compound, functional, remark, result
CuAl2 alloyed with Co at 3 of 8 Cu positions, DFT-r2SCAN, it fails the test of stability, relative formation volume -2.55 %; heat of formation -0.225 eV/atom; reaction energy for formation from competing phases 0.066 eV/atom
bulk Pt3In2, DFT-r2SCAN, -, relative formation volume -4.19 %; heat of formation -281.0 kJ/mol; reaction energy for formation from competing phases -29.0 kJ/mol; E 166 GPa; bulk modulus B 144 GPa; shear modulus G 64 GPa
Ni2In3 in which Au and Zn respectively replace 4 of 8 Ni and 6 of 12 In atoms, DFT-r2SCAN, -, relative formation volume -2.74 %; heat of formation -0.224 eV/atom; reaction energy for formation from competing phases 0.048 eV/atom
Ag3Sn alloyed with Au at 4 of 18 Ag positions, DFT-r2SCAN, -, relative formation volume -5.27 %; heat of formation -0.0412 eV/atom; reaction energy for formation from competing phases 0.034 eV/atom
Au5Sn in which Pt and In respectively replace 8 of 20 Au and 1 of 4 Sn atoms, DFT-r2SCAN, it fails the test of stability, relative formation volume -5.33 %; heat of formation -0.1212 eV/atom; reaction energy for formation from competing phases 0.1334 eV/atom
NiAl with Fe on 1 of 10 Ni sites and In on 3 of 10 Al sites, DFT-r2SCAN, it fails the test of stability, relative formation volume -13.37 %; heat of formation -0.4224 eV/atom; reaction energy for formation from competing phases 0.1068 eV/atom
Au3In2 alloyed with Pd at 6 of 12 Au positions, DFT-r2SCAN, -, relative formation volume -2.01 %; heat of formation -0.385 eV/atom; reaction energy for formation from competing phases 0.018 eV/atom
Ni13In9 with Cu on 5 of 13 Ni sites and Bi on 4 of 9 In sites, DFT-r2SCAN, it fails the test of stability, relative formation volume -13.52 %; heat of formation 0.0473 eV/atom; reaction energy for formation from competing phases 0.1484 eV/atom
CuSn in which Co and In respectively replace 3 of 10 Cu and 1 of 10 Sn atoms, DFT-r2SCAN, -, relative formation volume -6.42 %; heat of formation -0.0178 eV/atom; reaction energy for formation from competing phases 0.021 eV/atom
Cu3Al with Ag on 9 of 18 Cu sites, DFT-r2SCAN, it fails the test of stability, relative formation volume -2.32 %; heat of formation -0.0681 eV/atom; reaction energy for formation from competing phases 0.078 eV/atom
AuSb2 alloyed with Zn at 6 of 16 Sb positions, DFT-r2SCAN, it fails the test of stability, relative formation volume -0.98 %; heat of formation -0.0304 eV/atom; reaction energy for formation from competing phases 0.0948 eV/atom
NiSb with Sn on 1 of 10 Sb sites, DFT-r2SCAN, -, relative formation volume -18.1 %; heat of formation -0.263 eV/atom; reaction energy for formation from competing phases -0.0070 eV/atom
bulk Ni2In, DFT-r2SCAN, -, relative formation volume -13.8 %; heat of formation -2.994 kJ/mol; reaction energy for formation from competing phases 39 kJ/mol; E 90.1 GPa; bulk modulus B 155 GPa; shear modulus G 32 GPa
Pd2Sn in which Pt and Pb respectively replace 5 of 16 Pd and 2 of 8 Sn atoms, DFT-r2SCAN, -, relative formation volume -10.69 %; heat of formation -0.4741 eV/atom; reaction energy for formation from competing phases 0.0429 eV/atom
AuZn3 alloyed with Sn at 7 of 24 Zn positions, DFT-r2SCAN, it fails the test of stability, relative formation volume 3.85 %; heat of formation -0.0866 eV/atom; reaction energy for formation from competing phases 0.078 eV/atom
Ni3Sn2 with Co on 2 of 12 Ni sites and Pb on 2 of 8 Sn sites, DFT-r2SCAN, it fails the test of stability, relative formation volume -14.21 %; heat of formation -0.1101 eV/atom; reaction energy for formation from competing phases 0.0892 eV/atom
AuIn2 alloyed with Co at 1 of 7 Au positions, DFT-r2SCAN, -, relative formation volume -0.57 %; heat of formation -0.2608 eV/atom; reaction energy for formation from competing phases 0.0067 eV/atom
AgAl with Ga on 5 of 10 Al sites, DFT-r2SCAN, -, relative formation volume -3.80 %; heat of formation 0.00428 eV/atom; reaction energy for formation from competing phases 0.021 eV/atom
Cu9Ga4 with Pb on 3 of 16 Ga sites, DFT-r2SCAN, it fails the test of stability, relative formation volume -9.42 %; heat of formation -0.0406 eV/atom; reaction energy for formation from competing phases 0.055 eV/atom
NiGa alloyed with Co at 1 of 10 Ni positions, DFT-r2SCAN, -, relative formation volume -19.7 %; heat of formation -0.343 eV/atom; reaction energy for formation from competing phases 0.044 eV/atom
bulk Ni2In3, DFT-r2SCAN, -, relative formation volume -11.9 %; heat of formation -107.5 kJ/mol; reaction energy for formation from competing phases -10.0 kJ/mol; E 143 GPa; bulk modulus B 109 GPa; shear modulus G 56 GPa
Ag3Sn in which Pt and Sb respectively replace 4 of 18 Ag and 1 of 6 Sn atoms, DFT-r2SCAN, it fails the test of stability, relative formation volume -6.53 %; heat of formation -0.118 eV/atom; reaction energy for formation from competing phases 0.12 eV/atom
PdAl2 alloyed with Bi at 7 of 14 Al positions, DFT-r2SCAN, it fails the test of stability, relative formation volume -1.44 %; heat of formation -0.3522 eV/atom; reaction energy for formation from competing phases 0.2702 eV/atom
Cu3Sn in which Fe and Sb respectively replace 6 of 30 Cu and 1 of 10 Sn atoms, DFT-r2SCAN, -, relative formation volume -9.82 %; heat of formation 0.0269 eV/atom; reaction energy for formation from competing phases 0.0503 eV/atom